Computed values

We ran r²SCAN-L on Ru₂MnHf in P4/mmm, #123 (cell parameters taken from NbMnRu₂) and found that its theoretical energy band gap is 0.0 eV.